{"formula": "Ba2Pd7", "sg": "R-3m", "xc": "r2SCAN", "C11 [GPa]": 134, "C12 [GPa]": 80.0, "C13 [GPa]": 74.2, "C33 [GPa]": 159, "C44 [GPa]": 39.2, "C14 [GPa]": 3.2}
{"formula": "V5Pd", "sg": "Cmmm", "case": "-0.75% uniaxial strain along [001]", "xc": "MEAM (force field)", "remark": "doubtful: it relaxed to a cell whose proportions differ from the given one's by over 8%; without LO-TO splitting", "highest phonon wavenumber at q = 0 (without LO–TO splitting) [cm-1]": 288}
{"formula": "tetragonal ZnSnP₂ (zinc tin diphosphide)", "sg": "P4̄m2, no. 115", "case": "+2% biaxial strain in the (001) plane, other dimensions held", "xc": "MS2", "strain energy Es [meV atom⁻¹]": 8.392, "mean in-plane stress (negative in compression) [GPa]": 3.130}
{"formula": "monoclinic CsHgF₄", "sg": "C2/c, no. 15", "xc": "r²SCAN+rVV10", "crystal density [g/cm^3]": 5.93, "energy relative to the most stable decomposition products [meV atom⁻¹]": 5, "cohesive energy Ec [eV per atom]": 2.78}
{"formula": "tetragonal In₂AlGaTe₄", "sg": "I4̄2m, no. 121", "xc": "MACE-MPA-0 (machine-learned potential)", "lowest optical-branch frequency at the BZ center (negative for an imaginary mode) [cm-1]": 22.08}
{"formula": "monoclinic Hg₂Sn₂P₃Sb", "sg": "C2, no. 5", "xc": "r2SCAN", "crystal density [g/cm^3]": 6.418, "⟨dNN⟩ [Å]": 2.578, "lattice constant a [Å]": 13.36, "unit-cell parameter b [Å]": 6.061, "unit-cell parameter c [Å]": 6.094, "angle β between the conventional lattice vectors a and c [degrees]": 116.5}
{"formula": "triclinic C₁₆H₁₆O₁₄U", "sg": "P1̄, no. 2", "xc": "r²SCAN+rVV10", "C24 [GPa]": -1.0, "C25 [GPa]": 2.1, "C26 [GPa]": 0.0, "C34 [GPa]": -2.4, "C35 [GPa]": -19.0, "C36 [GPa]": -5.3}
{"formula": "hexagonal La₆ZnSn₂", "sg": "P6̄2m, no. 189", "xc": "r2SCAN", "avg. Bader vol. (La) [Å³]": 29.1, "avg. Bader vol. (Zn) [Å³]": 30.8, "avg. Bader vol. (Sn) [Å³]": 43.1}
{"formula": "orthorhombic Ba₃SnAs₄", "sg": "Pnma, no. 62", "xc": "r²SCAN+rVV10", "Ba 5p electron count per atom (filled states)": 6.0, "occupied Ba 5p band center relative to the valence band maximum [eV]": -13.33, "Sn 5s electron count per atom (filled states)": 1.3, "occupied Sn 5s band center relative to the valence band maximum [eV]": -7.83, "Sn 5p electron count per atom (filled states)": 2.4, "As 4s electron count per atom (filled states)": 1.7}
{"formula": "CrTiVSe4", "sg": "Cm", "case": "at 300 K", "xc": "r2SCAN", "phonon frequency below which 50% of the heat is carried [cm-1]": 62, "phonon frequency below which 90% of the heat is carried [cm-1]": 131}
{"formula": "Cu₂SnTe₃(010)/Cu₂CdGeTe₄(103) interface, fit 2", "xc": "r²SCAN+rVV10 with HSE06 band edges", "remark": "this method failed a lab check: a barrier's change between two metals on one substrate", "Ec − EF at the interface [eV]": 0.297, "EF − Ev at the interface [eV]": 0.228}
{"formula": "monoclinic Sr₃Zn₂In₄", "sg": "C2/m, no. 12", "xc": "r2SCAN", "ΔHf [eV per atom]": -0.48}
{"formula": "tetragonal CdSiN₂", "sg": "I4̄2d, no. 122", "case": "-1.2% biaxial strain in the (001) plane", "xc": "HSE06", "lowest optical-branch frequency at the BZ center (negative for an imaginary mode) [cm-1]": 133.4}
{"formula": "cubic RuRh₃", "sg": "Pm3̄m, no. 221", "xc": "r2SCAN", "imaginary part of the interband dielectric function at 0.5 eV": 183, "imaginary part of the interband dielectric function at 0.75 eV": 82, "imaginary part of the interband dielectric function at 1 eV": 61, "imaginary part of the interband dielectric function at 1.25 eV": 54, "imaginary part of the interband dielectric function at 1.5 eV": 55, "imaginary part of the interband dielectric function at 2 eV": 36}
{"formula": "tetragonal NbO₂ (niobium(IV) oxide)", "sg": "I4/mmm, no. 139", "xc": "PBEsol", "shear modulus of elasticity [GPa]": 23, "elastic modulus [GPa]": 63, "experiment": "NbO2 (tetragonal, I41/a): shear modulus 97.19 GPa (296 K, Hill average from single-crystal constants, ultrasonic pulse)"}
{"formula": "triclinic C₁₅H₁₁NO₂S", "sg": "P1̄, no. 2", "xc": "r²SCAN+rVV10", "mean Bader effective charge QB of C [e]": 0.16, "mean Bader effective charge QB of H [e]": 0.07, "mean Bader effective charge QB of O [e]": -1.20, "mean Bader effective charge QB of N [e]": -1.29, "mean Bader effective charge QB of S [e]": 0.51}
{"formula": "rhombohedral Ra₂YWO₆", "sg": "R3̄m, no. 166", "xc": "HSE06", "calculated direct band gap [eV]": 1.29}
{"formula": "rhombohedral S (elemental sulfur)", "sg": "R3̄, no. 148", "case": "(101̄1) face", "xc": "r²SCAN+D4", "surface ionization potential [eV]": 5.92}
{"formula": "AgF3", "sg": "Im-3", "xc": "r2SCAN", "EFG Vzz (Ag) [×10²¹ V/m²]": -0.39, "asymmetry parameter of the electric field gradient at Ag": 0.00, "EFG Vzz (F) [×10²¹ V/m²]": 26.0, "asymmetry parameter of the electric field gradient at F": 0.10}
{"formula": "BaTiF₆(011̄2) deposited on cubic CdSe(110)", "xc": "r²SCAN+rVV10", "ideal work of separation (W_sep) [J m⁻²]": 0.27, "shortest film–substrate distance [Å]": 2.36, "interface dipole barrier [eV]": -0.26}
{"formula": "tetragonal CrNi₁₅Sb₄", "sg": "P4/mmm, no. 123", "xc": "r²SCAN with spin–orbit coupling", "μ₀M_spin [T]": 0.19}
{"formula": "orthorhombic ZnTeO₃ (zinc tellurite)", "sg": "Pbca, no. 61", "xc": "r2SCAN", "ΔHf [eV per atom]": -1.33, "experiment": "formation enthalpy -717.4 kJ/mol (crystalline)"}
{"formula": "monoclinic AgVP₂S₆", "sg": "P2/c, no. 13", "xc": "r²SCAN+rVV10 and PBEsol+U", "clamped-ion dielectric permittivity ε(∞)": 8.27, "ionic contribution to the dielectric constant": 5.39, "refractive index": 2.88, "n_max − n_min": 0.878, "below-bandgap Fresnel reflectance": 0.234, "αe [Å³ per formula unit]": 34.6}
{"formula": "Sr2CaTi3O9", "sg": "Pm", "xc": "r2SCAN", "effective mass of electrons [mₑ]": 1.00}